[r2SCAN+U] tetragonal spinel cupric chromite: unit cell volume (Z = 4) = 284.5 Å³, volume per atom = 10.16 Å³
[DFT-PBEsol] RaB2H6 (space group R3m): unit cell volume (hexagonal axes, 27 atoms) = 306.0 Å³, volume per atom = 11.33 Å³